According to DFT-r2SCAN, Zr$_{4}$In$_{3}$ in P6/mmm has a R(450 nm) of 49 %, a R(550 nm) of 53 %, a R(633 nm) of 56 % and a R(650 nm) of 56 %.
At the r2SCAN+rVV10 level, K$_{2}$PbThS$_{4}$ in P2/m shows a density-of-states mass of conduction electrons of 1.3 m₀, a conduction band effective density of states N$_{c}$ at 300 K of 3.9e+19 cm⁻³, an energy offset of the second conduction band from the first of 0.47 eV, an effective mass of a hole (m*$_{h}$) of 0.79 m₀, a hole DOS effective mass of 0.95 m₀ and a N$_{V}$ (300 K) of 2.3e+19 cm⁻³.
According to HSE06+SOC, holes in Sb$_{4}$Te$_{3}$ in R$\bar{3}$m has a thermopower S with 1e+19 carriers/cm³ at 600 K of 57 uV/K and a thermopower S with 1e+20 carriers/cm³ at 600 K of 58 uV/K.
According to DFT-HSE06, KVMo$_{2}$O$_{8}$ in C2/c has a calculated direct band gap of 2.58 eV.
At the DFT-r2SCAN level, Ca$_{4}$As$_{2}$S in I$\bar{4}$2d shows a C11 of 105 GPa, a C12 of 22.3 GPa, a C13 of 20.0 GPa, a C33 of 91.7 GPa, a C44 of 23.3 GPa and a C66 of 24.6 GPa.
At the DFT-r2SCAN level, CoPd$_{4}$Cu in P4/mmm shows a d$_{NN}$(Co–Pd) of 2.61 angstrom and a d$_{NN}$(Pd–Cu) of 2.62 angstrom.
At the DFT-HSE06 level, NaVWO$_{6}$ in Cm shows a calculated direct band gap of 4.49 eV, a calculated SOC-corrected band gap of 4.48 eV and a calculated minimum direct band gap with spin-orbit coupling of 4.50 eV.
At the DFT-PBEsol level, K$_{2}$PtTe$_{2}$ in Cmc2$_{1}$ (remark: without LO-TO splitting) shows an ω$_{max}$(Γ) of 186 cm^-1.
At the r2SCAN+U+rVV10 level, PbCuAsO$_{4}$ in P2/c shows a crystallographic density D$_{x}$ of 6.10 g/cm3 and an energy relative to competing phases of 17 meV atom⁻¹.
At the DFT-r2SCAN level, tetragonal LaOF in P4/nmm shows a K$_{0}$ of 114 GPa.
According to r2SCAN+SOC, holes in CdBeS$_{2}$ in I$\bar{4}$2d has a peak relaxation-time-normalized power factor at 300 K of 16 ×10¹⁰ W/(m K² s), a peak relaxation-time-normalized power factor at 600 K of 45 ×10¹⁰ W/(m K² s) and a peak relaxation-time-normalized power factor at 900 K of 64 ×10¹⁰ W/(m K² s).
At the r2SCAN+rVV10 level, RbCeMnSe$_{3}$ in Cmcm shows a ⟨V$_{Bader}$⟩(Rb) of 28.9 Å^3, a ⟨V$_{Bader}$⟩(Ce) of 21.1 Å^3, a ⟨V$_{Bader}$⟩(Mn) of 14.7 Å^3 and a ⟨V$_{Bader}$⟩(Se) of 39.4 Å^3.
According to r2SCAN+U, MnGeF$_{6}$ in Fm$\bar{3}$m has a magnetization M of 0.00 Bohr magnetons per atom.
According to r2SCAN+rVV10, La4BiSe3 in I4/mmm has a principal component of the electric field gradient at the bismuth site of 4.45 ×10²¹ V/m², an EFG asymmetry parameter η at the Bi site of 0.00, an abs(C$_{Q}$) for Bi of 45.4 MHz and a Bi NQR frequency ν$_{NQR}$ (highest line) of 7.57 MHz.
At the DFT-r2SCAN level, Zr$_{4}$C$_{2}$BiP in P$\bar{6}$m2 shows a ⟨q$_{Bader}$⟩(Zr) of 1.72 e, a ⟨q$_{Bader}$⟩(C) of -2.19 e, a ⟨q$_{Bader}$⟩(Bi) of -0.92 e and a ⟨q$_{Bader}$⟩(P) of -1.58 e.
At the r2SCAN+U level, LaCuMgFeO$_{6}$ in Pc shows an energy above hull (E$_{hull}$) of 141 meV atom⁻¹ and a crystallographic density D$_{x}$ of 5.66 g/cm3.